DFT results

* Cr5Rh6Sn in Immm: r2SCAN meta-GGA minimum chromium–rhodium bond distance d_min 2.58 Å, minimum rhodium–tin bond distance d_min 2.71 Å
* Lu2O2Se in P-3m1: r2SCAN+rVV10 bulk modulus K 132 GPa
* orthorhombic La₂OSe₂ in No. 72: r2SCAN meta-GGA hole effective mass along the c axis 0.41 m_0, mh* along a 1.0 m_0, mh* along b 2.3 m_0
* orthorhombic BWO in No. 41, CB electrons: HSE06 + SOC thermopower at 600 K for a doping level of 1e+18 cm⁻³ -626 μV K⁻¹, thermopower at 600 K for a doping level of 1e+19 cm⁻³ -428 μV K⁻¹, thermopower at 600 K for a doping level of 1e+20 cm⁻³ -234 μV K⁻¹, thermopower at 600 K for a doping level of 1e+21 cm⁻³ -66 μV K⁻¹
* triclinic IrTeSe₂ in No. 1: r2SCAN meta-GGA first-neighbor distance r(Se–Se) 2.43 Å, minimum iridium–selenium bond distance d_min 2.49 Å, minimum tellurium–selenium bond distance d_min 2.59 Å
* monoclinic Zn₂Ga₂N₂SO in No. 6: r2SCAN meta-GGA volume per atom 13 Å³/atom
* CaCuSb in P63/mmc, interstitial Sb, in the growth that favours it most: r2SCAN with HSE06 band edges (remark: further charges may be stable) defect formation energy E^f for a mid-gap Fermi level 1.90 eV
* Pt5NiCu6 in Immm, (001) surface, 5.7 Å film: PBEsol+DMFT highest long-lived on-site d-electron moment in the paramagnetic (PM) phase 0.727 μB, largest instantaneous d-shell moment m_inst 1.038 μB
* Al₀.₆₃₃Rh₀.₃₆₇P in No. 216, substitutionally disordered alloy: r2SCAN meta-GGA mean nearest-neighbour Al–P distance 2.37 Å, mean nearest-neighbour Rh–P distance 2.28 Å
* full-Heusler Co₂MnGa, dilute Sn dopant: r2SCAN meta-GGA (remark: it replaces Ga) solution energy referenced to the solute chemical potential at saturation 0.26 eV, ΔV on adding the solute 7.4 Å³ per solute atom
* monoclinic Co₂(PO₄)Cl in No. 15: r2SCAN+U TCW -56 K
* Pd3PtGe in C2/m: r2SCAN meta-GGA Pd-4d N(EF) per eV per Pd atom 0.40, Pt-5d N(EF) per eV per Pt atom 0.44, Ge-4s N(EF) per eV per Ge atom 0.11, Ge-4p N(EF) per eV per Ge atom 0.25
* Ag2CuTaTe4 in P-42m: r2SCAN+rVV10 Te c-axis RMS displacement at 298 K 0.123 Å, root-mean-square displacement of tellurium perpendicular to the c axis at 298 K 0.127 Å
* monoclinic HgCdO₂ in No. 12, Cdᵢ: r2SCAN with HSE06 band edges (remark: further charges may be stable; The perfect crystal gains by a distortion that a defect or a carrier set off in the larger supercell, so it is probably unstable at 0 K, and these numbers are for the undistorted form) transition level ε(+/2+) measured from the VBM 0.98 eV, transition level ε(+/2+) measured down from the CBM 0.96 eV
* 4H-carborundum, (S(C) + O(C)) complex: HSE06 hybrid DFT metastable transition level ε(2+/3+) measured from the VBM 0.47 eV, metastable transition level ε(2+/3+) measured down from the CBM 2.67 eV
* trigonal Cd₃Mg₃S₂Se₄ in No. 156: HSE06 hybrid DFT unit-cell parameter a 4.223 Å, c-axis lattice parameter 20.52 Å, density ρ 4.140 g/cm³, average nearest-neighbor distance 2.548 Å, min. Mg–1NN distance 2.441 Å, longest Mg bond length in the first coordination shell 2.582 Å
* orthorhombic Ti₂Ge₃Si in No. 20, compare: mixture: RPBE GGA-RPBE atomic volume 16.01 Å³/atom, RPBE enthalpy of formation ΔHf at 0 K -0.396 eV atom⁻¹
* orthorhombic BeZn₂Te₃ in No. 44: r2SCAN+D3(BJ)-ATM theoretical bandgap 2.4 eV
* monoclinic C₁₃H₁₃ClN₂O₃ in No. 4: r2SCAN+rVV10 theoretical bandgap 2.8 eV
* tetragonal CaLaNi in No. 107: HSE06 hybrid DFT (remark: doubtful) mean magnitude of the group velocity on the Fermi surface 3.496 10⁵ m/s
* trigonal magnesium aluminum oxide in No. 156, (11-20) facet, terminated by half a plane of AlO₂ over MgAlO₂, from the bulk band edges: r2SCAN meta-GGA surface ionization potential (IP) 7.4 eV
* cubic PaCu₄Ag in No. 216: r2SCAN meta-GGA volume per atom 15 Å³/atom
* tetragonal Cu₂ICl in No. 122: r2SCAN shifted to the HSE06 gap long-wavelength refractive index 2.17, electronic dielectric constant 4.70, index of refraction n for 589 nm light 2.27, Δn(λ → ∞) 0.011, optical birefringence at 589 nm 0.015, direct optical absorption onset E_onset at 1 μm⁻¹ 2.56 eV
* hexagonal Ta₂VB₆ in No. 191: r2SCAN meta-GGA Ta-5d N(EF) per eV per Ta atom 0.54, V-3d N(EF) per eV per V atom 1.18, B-2p N(EF) per eV per B atom 0.10
* monoclinic NaLiCdI₄ in No. 10: r2SCAN+D3(BJ)-ATM conduction-band effective mass 0.47 m_0
* monoclinic zirconium(IV) molybdate in No. 12: r2SCAN+rVV10 mean Zr on-site force constant 306 N/m, mean Mo on-site force constant 917 N/m, mean O on-site force constant 257 N/m
* orthorhombic MgB₂C₂ in No. 58: a photodiode's simulation (drift-diffusion, with HSE06's gap and AMSET on r2SCAN's bands) (remark: for evenly absorbed light, since the calculation absorbs none) photodetector bandwidth 5.88 GHz, saturation current density J_sat 1291.1 A/cm²
* cubic TiFe₃ in No. 225: r2SCAN meta-GGA maximum local magnetic moment 2.70 μB, magnetization 1.27 T, magnitude of the spin polarization at the Fermi level 50 %
* triclinic C₈H₆O₂N₂S₄ in No. 2: r2SCAN+rVV10 C45 3.4 GPa, C46 -1.3 GPa, C56 1.7 GPa
* Ba2YbSbO6 in Fm-3m, at 300 K: r2SCAN meta-GGA phonon frequency at which cumulative κ_lat reaches 50% of the total 80 cm⁻¹, phonon frequency at which cumulative κ_lat reaches 90% of the total 167 cm⁻¹
* orthorhombic MgHg₂S₃ in No. 36: r2SCAN + SOC (remark: The undoped crystal's own electrons and holes change the coefficient by 10 μV/K or more up to 10¹⁸ per cm³ at 900 K, and the second set's often at heavier doping and lower temperature too. Those values hang on the gap, and on giving electrons and holes the same relaxation time. r2SCAN usually makes a gap too narrow. HSE06 gives these bands a gap of 1.74 eV) S (undoped, τ ∝ 1/DOS, 600 K) -954 μV K⁻¹, S (undoped, τ ∝ 1/DOS, 900 K) -626 μV K⁻¹
* monoclinic Rb₂Sm₂ZrSe₆ in No. 12: HSE06 hybrid DFT (remark: 4f levels left out) theoretical bandgap 2.2 eV